First-principles data

MgAgBi intermetallic in No. 186 by DFT-HSE06 (remark: without LO-TO splitting) -> highest optical phonon frequency at Γ 178 cm-1
CsCl-type ScCo by DFT (LDA) (remark: without LO-TO splitting) -> highest optical phonon frequency at Γ 224 cm-1
Sr5Ta4O15 in P-3m1 by DFT-r2SCAN (remark: has imaginary modes; without LO-TO splitting) -> highest optical phonon frequency at Γ 900 cm-1
ZnSnP₂O₇ in No. 2 by DFT-r2SCAN (remark: without LO-TO splitting) -> highest optical phonon frequency at Γ 1146 cm-1
MgTiCu₂Ga₂ intermetallic in No. 164 by PET-OMAD-S (machine-learned potential) (remark: without LO-TO splitting) -> highest optical phonon frequency at Γ 295 cm-1
W₄Se₅O₃ in No. 8 by PET-MAD-S 1.6+D3(BJ) (machine-learned potential) (remark: without LO-TO splitting) -> highest optical phonon frequency at Γ 576 cm-1
Zn6TeS4Se in Cm by DFT-PBEsol (remark: without LO-TO splitting) -> highest optical phonon frequency at Γ 326 cm-1
magnesium zirconium platinum antimonide (MgZrPt₂Sb₂) in No. 122 by DFT-r2SCAN (remark: without LO-TO splitting) -> highest optical phonon frequency at Γ 248 cm-1
MnCo₂Al intermetallic in No. 225, +2.4% biaxial strain in the (111) plane, other dimensions held by DFT-PBEsol (remark: without LO-TO splitting) -> highest optical phonon frequency at Γ 348 cm-1
scandium niobium oxide (ScNbO₄) in No. 12 by DFT-PBEsol (remark: without LO-TO splitting) -> highest optical phonon frequency at Γ 850 cm-1
mercury magnesium telluride (HgMg₂Te₃) in No. 44 by DFT-PBEsol (remark: without LO-TO splitting) -> highest optical phonon frequency at Γ 251 cm-1
Fe₅Al₂ intermetallic in No. 166 by EAM (force field) (remark: without LO-TO splitting) -> highest optical phonon frequency at Γ 352 cm-1